PET-OMAD-S (machine-learned potential) run on bromellite (BeO) finished: conventional cell volume = 27.51 Å³, number of atoms in the cell = 4
MS1 run on cubic ZrPtIn [F-43m] finished: conventional cell volume = 260.3 Å³, number of atoms in the cell = 12
GGA-PBEsol run on orthorhombic Co2Ag3Ru3 [Amm2] finished: conventional cell volume = 220.7 Å³, number of formula units Z = 2
GGA-PBEsol run on orthorhombic CsNaTiO3 [Cmcm] finished: conventional cell volume (24 atoms) = 373.5 Å³, volume per atom = 15.56 Å³